Calculated properties

Within r²SCAN, Ca2AuGe2Si (space group Fmmm) is found to have a reflectance (450 nm) of 48 %, a reflectance (550 nm) of 45 %, a reflectance (633 nm) of 40 % and a reflectance (650 nm) of 39 %. Within RPBE, NiP (space group Cmc21) is found to have an adsorption energy of C less that of O by RPBE of 2.79 eV. Within r²SCAN, Sc3Ti4WN8 (space group I4/mmm) is found to have a density of 6.37 g/cm³, a cohesive energy of 6.61 eV/atom and a states at Fermi level of 0.36 per eV per atom. Within HSE06, NaBa3Ru2O9 (space group P63/mmc) is found to have a calculated band gap of 0.00 eV.